Mg3N2 [P-3m1] by r2SCAN meta-GGA => energy of formation -0.8 eV per atom [observed: Mg3N2 (Ia-3): formation enthalpy -461 kJ/mol, or -0.9556 eV/atom]
HgAl2SnSe2S4 [P-4] by r²SCAN+rVV10 => energy of formation -0.7 eV per atom
triclinic CuAl2SbO6 [P-1] by r²SCAN+rVV10 => energy of formation -2.3 eV per atom
monoclinic Cu2MgSiTeSe3 [Cm] by r2SCAN meta-GGA => energy of formation -0.6 eV per atom
rhombohedral Sc2NbMo2C4H [R3m] by DFT (PBEsol) => energy of formation -0.5 eV per atom
monoclinic MgSc2S4 [C2/m] by r2SCAN meta-GGA => energy of formation -2.0 eV per atom
monoclinic AgCO3 [C2/c] by r2SCAN meta-GGA => energy of formation -0.9 eV per atom
trigonal Li3InAg2At6 [P31m] by PET-MAD-S 1.6 (machine-learned potential) => energy of formation -0.8 eV per atom
trigonal K6Tl3Cl14 [P3] by r²SCAN+rVV10 => energy of formation -1.7 eV per atom
hexagonal Na2O [P6_3mc] by r²SCAN+rVV10 (remark: doubtful: it includes the strain energy of another functional's geometry) => energy of formation -1.3 eV per atom [observed: Na2O (Fm-3m): formation enthalpy -414.22 kJ/mol (298.15 K)]
triclinic CsIn2WF8 [P-1] by r²SCAN+U => energy of formation -2.5 eV per atom
Cs3AcNp2O9 [P-3m1] by r2SCAN meta-GGA => energy of formation -2.9 eV per atom